{"formula": "Hf2Ta2C3N", "sg": "Pmmm", "xc": "PBEsol", "conventional cell volume (Z = 1) [Å³]": 91.32}
{"formula": "Ba1 Zn3", "sg": "R-3m, no. 166", "xc": "r2SCAN", "unit cell volume (hexagonal axes) [Å³]": 293.0, "number of atoms in the cell": 12}
{"formula": "Al3 In1 O6", "sg": "Cm, no. 8", "xc": "PBEsol", "volume of the conventional unit cell [Å³]": 200.3, "number of formula units Z": 2}
{"formula": "C2 O6 Ti1", "sg": "P-3, no. 147", "xc": "r2SCAN", "conventional cell volume [Å³]": 98.91, "number of atoms in the cell": 9, "volume per atom [Å³]": 10.99}
{"formula": "Ge3 S2 Se1 Y6", "sg": "C2/m, no. 12", "xc": "HISS", "unit cell volume [Å³]": 578.4, "number of atoms in the cell": 24}
{"formula": "In2 Pd1 Pt1 Ti2 Zn2", "sg": "P-4m2, no. 115", "xc": "AM05", "volume of the unit cell [Å³]": 128.9, "number of atoms in the cell": 8}
{"formula": "In1 Te1", "sg": "I4/mcm, no. 140", "xc": "PBE", "unit cell volume [Å³]": 537.9, "number of atoms in the cell": 16}
{"formula": "Ag1 In1 Mn1 S3", "sg": "P1, no. 1", "xc": "SevenNet-l3i5 (machine-learned potential)", "cell volume [Å³]": 143.7, "number of formula units Z": 1, "volume per atom [Å³]": 23.94}
{"formula": "Ge3 O8 Zr1", "sg": "Pmmm, no. 47", "xc": "MACE-MPA-0 (machine-learned potential)", "cell volume (Z = 1) [Å³]": 128.3, "volume per atom [Å³]": 10.70}
{"formula": "Hf1 N2 Zr1", "sg": "P4/mmm, no. 123", "xc": "PBE", "cell volume V [Å³]": 47.66, "number of formula units Z": 1}
{"formula": "Rb1 Se1 Tl1", "sg": "R3m, no. 160", "xc": "r2SCAN+D3(BJ)-ATM", "cell volume V (hexagonal axes, 9 atoms) [Å³]": 329.8, "volume per atom [Å³]": 36.64}
{"formula": "F12 Mn1 Ni3 Rb2", "sg": "R-3m, no. 166", "xc": "PBE+U", "conventional cell volume (hexagonal axes, Z = 3) [Å³]": 831.1}
{"formula": "Mo5 Ni2 Se13", "sg": "P-6m2, no. 187", "xc": "r2SCAN", "volume of the conventional unit cell [Å³]": 419.4, "number of atoms in the cell": 20}
{"formula": "B1 Bi1 Zr2", "sg": "P63/mmc, no. 194", "xc": "r2SCAN", "volume of the conventional unit cell [Å³]": 159.3, "number of formula units Z": 2}
{"formula": "Cu1 Sb1 Se3 Sn1", "sg": "P21/m, no. 11", "xc": "PBEsol", "cell volume (12 atoms) [Å³]": 285.6, "volume per atom [Å³]": 23.80}
{"formula": "Hf4 N4 Sc1", "sg": "I4/m, no. 87", "xc": "PBEsol", "cell volume V (Z = 2) [Å³]": 228.1}
{"formula": "Ag3 Cu1 Pd2 Sn2", "sg": "Amm2, no. 38", "xc": "PBEsol", "conventional cell volume (Z = 2) [Å³]": 265.0}
{"formula": "C1 Ge5 Si2", "sg": "P-42m, no. 111", "xc": "GFN1-xTB (tight binding)", "cell volume [Å³]": 166.1, "number of formula units Z": 1}
{"formula": "Fe2 Mg1 O3", "sg": "Immm, no. 71", "xc": "PBEsol", "cell volume [Å³]": 113.5, "number of atoms in the cell": 12}
{"formula": "β-SnSe", "xc": "optB86b-vdW", "unit cell volume [Å³]": 212.6, "number of atoms in the cell": 8, "volume per atom [Å³]": 26.57}
{"formula": "Fe9CoPt2", "sg": "C2/m", "xc": "SevenNet-l3i5 (machine-learned potential)", "volume of the unit cell (Z = 2) [Å³]": 304.8, "volume per atom [Å³]": 12.70}
{"formula": "Au3 Ba1 La2 Si3", "sg": "P-6m2, no. 187", "xc": "PBE", "conventional cell volume (9 atoms) [Å³]": 223.5, "volume per atom [Å³]": 24.83}
{"formula": "Cu2 Hf1 Se2 Te1", "sg": "C2/m, no. 12", "xc": "r2SCAN", "conventional cell volume [Å³]": 555.2, "number of formula units Z": 4, "volume per atom [Å³]": 23.13}
{"formula": "B2 Co1 Nb1 Ni1", "sg": "I-4m2, no. 119", "xc": "r2SCAN", "conventional cell volume (10 atoms) [Å³]": 95.80}
{"formula": "O4 Ti1 Zr1", "sg": "P21, no. 4", "xc": "PET-OMAD-S (machine-learned potential)", "cell volume V [Å³]": 126.7, "number of atoms in the cell": 12, "volume per atom [Å³]": 10.56}
{"formula": "Ge3 La2 Ni4 Si1", "sg": "Amm2, no. 38", "xc": "PBE", "volume of the unit cell [Å³]": 351.2, "number of atoms in the cell": 20, "volume per atom [Å³]": 17.56}
{"formula": "CdIn6As4Se4", "sg": "F-43m", "xc": "r2SCAN+rVV10", "volume of the conventional unit cell [Å³]": 1744, "number of atoms in the cell": 60, "volume per atom [Å³]": 29.07}
{"formula": "Hg5 Mg3 S8", "sg": "R3m, no. 160", "xc": "r2SCAN", "unit cell volume (hexagonal axes, 48 atoms) [Å³]": 1188, "volume per atom [Å³]": 24.76}
{"formula": "Ta5 W1", "sg": "P-3m1, no. 164", "xc": "HSE06", "unit cell volume (Z = 1) [Å³]": 105.9}
{"formula": "In3 Ni1", "sg": "Cmcm, no. 63", "xc": "r2SCAN", "unit cell volume (16 atoms) [Å³]": 320.6, "volume per atom [Å³]": 20.04}
{"formula": "Hg3 Se2 Te1", "sg": "Cm, no. 8", "xc": "Stillinger-Weber (force field)", "cell volume V [Å³]": 359.0, "number of atoms in the cell": 12}
{"formula": "Ag4 Mg2 Sr1", "sg": "I4/mmm, no. 139", "xc": "PBEsol", "conventional cell volume [Å³]": 289.1, "number of formula units Z": 2}